Computed values

r2SCAN+U run on NpAgCsBr5 [C2/c, No. 15] finished: average net Bader charge per Cs atom = 0.87 e, average net Bader charge per Ag atom = 0.51 e, average net Bader charge per Np atom = 2.00 e, average net Bader charge per Br atom = -0.68 e
r²SCAN run on BiSr3O6 [R-3, No. 148] finished: average net Bader charge per Sr atom = 1.62 e, average net Bader charge per Bi atom = 2.60 e, average net Bader charge per O atom = -1.24 e
r²SCAN run on Co6MoTa [P-6m2, No. 187] finished: average net Bader charge per Ta atom = 1.24 e, average net Bader charge per Mo atom = 0.65 e, average net Bader charge per Co atom = -0.32 e
r²SCAN run on Ir6MnTi [P4/mmm, No. 123] finished: average net Bader charge per Ti atom = 1.64 e, average net Bader charge per Mn atom = 1.03 e, average net Bader charge per Ir atom = -0.45 e